Within PET-MAD-S 1.6 (machine-learned potential), Sn2Ge5C (Cmm2) is found to have a formation energy per atom of 0.3 eV atom⁻¹.

FeY3Ge3 (C2/m) was studied in DFT (r2SCAN), where its formation energy per atom equals -0.8 eV atom⁻¹.